We ran GGA-PBE on Cs2MnVCl6 (space group Fm-3m, no. 225) and found that its crystallographic density Dx is 3.65 g/cm³, its energy above the convex hull of competing phases is 74 meV per atom and its atomisation energy per atom is 3.44 eV per atom.
When fluorite CdF2 (space group Fm-3m, no. 225) (+1.6% biaxial strain in the (001) plane) is calculated with GGA-PBEsol, the crystallographic density Dx is 6.246 g/cm³, the average nearest-neighbor distance is 2.351 Å, the shortest Cd–neighbor distance in the first coordination shell is 2.351 Å, the maximum first-shell Cd–neighbour separation r_max is 2.351 Å and the strain perpendicular to the (001) plane is -1.210 %. Experiment gives unstrained CdF2 (Fm-3m) a density of 6.39 g/cm³.
When LaCrC2 (space group Pnma, no. 62) is calculated with r²SCAN, the crystallographic density Dx is 6.17 g/cm³, the atomisation energy per atom is 5.71 eV per atom and the total density of states (TDOS) at EF is 0.20 per eV per atom.
We ran r²SCAN+D4 on AgBiSe2 (space group Pnma, no. 62) and found that its crystallographic density Dx is 7.12 g/cm³ and its energy above the convex hull of competing phases is 50 meV per atom. In experiments on AgBiSe2 (P-3m1), the density is 7.95 g/cm³ (300 K, X-ray density).
When Zr3GeO8 (space group I-42m, no. 121) is calculated with GGA-PBE, the crystallographic density Dx is 5.84 g/cm³, the energy above the convex hull of competing phases is 3 meV per atom and the atomisation energy per atom is 6.91 eV per atom.
We ran r²SCAN on GdNi2Si2 (space group I4/mmm, no. 139) and found that its crystallographic density Dx is 7.33 g/cm³, its atomisation energy per atom is 5.37 eV per atom and its total density of states (TDOS) at EF is 0.62 per eV per atom.
When CaCu5-type SrCu5 (space group P6/mmm) is calculated with r²SCAN, the crystallographic density Dx is 7.16 g/cm³, the energy above the convex hull of competing phases is 0 meV per atom, the atomisation energy per atom is 3.59 eV per atom and the total density of states (TDOS) at EF is 0.47 per eV per atom.
When AcIr2 (space group Fd-3m, no. 227) is calculated with GGA-PBE, the crystallographic density Dx is 16.65 g/cm³, the energy above the convex hull of competing phases is -90 meV per atom, the atomisation energy per atom is 6.66 eV per atom and the total density of states (TDOS) at EF is 0.37 per eV per atom.
When CsThAu4 (space group P6/mmm, no. 191) is calculated with r²SCAN, the crystallographic density Dx is 10.94 g/cm³, the energy above the convex hull of competing phases is 15 meV per atom, the atomisation energy per atom is 3.96 eV per atom and the total density of states (TDOS) at EF is 0.58 per eV per atom.
When LiCrO2 (space group P4/mmm, no. 123) is calculated with r²SCAN+U, the crystallographic density Dx is 4.62 g/cm³ and the energy above the convex hull of competing phases is 168 meV per atom.
When Ta2MnCo3Ir2 (space group Fmmm, no. 69) is calculated with r²SCAN, the crystallographic density Dx is 15.09 g/cm³, the atomisation energy per atom is 6.26 eV per atom and the total density of states (TDOS) at EF is 0.59 per eV per atom.
When VO2F (space group Cc) is calculated with r²SCAN+U, the crystallographic density Dx is 3.48 g/cm³ and the energy above the convex hull of competing phases is -6 meV per atom.
When GdWB4 (space group Cmmm) is calculated with GGA-PBE, the crystallographic density Dx is 9.88 g/cm³, the energy above the convex hull of competing phases is 6 meV per atom, the atomisation energy per atom is 6.75 eV per atom and the total density of states (TDOS) at EF is 0.06 per eV per atom.
When Y4Sn3 (space group I-43d, no. 220) is calculated with r²SCAN, the crystallographic density Dx is 5.88 g/cm³, the energy above the convex hull of competing phases is -2 meV per atom, the atomisation energy per atom is 4.64 eV per atom and the total density of states (TDOS) at EF is 0.10 per eV per atom.
When Li2FeAlO4 (space group Pmn21) is calculated with r²SCAN, the crystallographic density Dx is 3.19 g/cm³ and the atomisation energy per atom is 5.25 eV per atom.
We ran r²SCAN+U+rVV10 on Na3GdMn2O6 (space group C2/m) and found that its crystallographic density Dx is 5.06 g/cm³ and its energy above the convex hull of competing phases is 76 meV per atom.
When Gd3SnC (space group Pm-3m) is calculated with r²SCAN, the crystallographic density Dx is 8.27 g/cm³, the energy above the convex hull of competing phases is -73 meV per atom, the atomisation energy per atom is 5.27 eV per atom and the total density of states (TDOS) at EF is 0.30 per eV per atom.
When Li4Au2BiSb (space group Amm2) is calculated with r²SCAN, the crystallographic density Dx is 7.55 g/cm³, the atomisation energy per atom is 2.76 eV per atom and the total density of states (TDOS) at EF is 0.038 per eV per atom.
When CsLiY2O4 (space group P6_3/mmc, no. 194) is calculated with r²SCAN, the crystallographic density Dx is 4.73 g/cm³ and the atomisation energy per atom is 5.70 eV per atom.
When PbSnCl4 (space group P2_1/m, no. 11) is calculated with r²SCAN+rVV10, the crystallographic density Dx is 5.01 g/cm³, the energy above the convex hull of competing phases is 4 meV per atom and the atomisation energy per atom is 3.31 eV per atom.
When Li2MnS2 (space group I2_12_12_1, no. 24) is calculated with r²SCAN, the crystallographic density Dx is 2.43 g/cm³ and the atomisation energy per atom is 3.78 eV per atom.
We ran GGA-PBEsol on Ti3AuN (space group Pm-3m, no. 221) and found that its crystallographic density Dx is 8.62 g/cm³ and its total density of states (TDOS) at EF is 1.16 per eV per atom.
We ran r²SCAN+rVV10 on Pd3Tl (space group Pm-3m, no. 221) and found that its crystallographic density Dx is 13.34 g/cm³, its atomisation energy per atom is 4.15 eV per atom and its total density of states (TDOS) at EF is 0.85 per eV per atom.
When Y4Ir4B7 (space group P1) is calculated with r²SCAN, the crystallographic density Dx is 9.99 g/cm³, the energy above the convex hull of competing phases is 69 meV per atom, the atomisation energy per atom is 6.63 eV per atom and the total density of states (TDOS) at EF is 0.29 per eV per atom.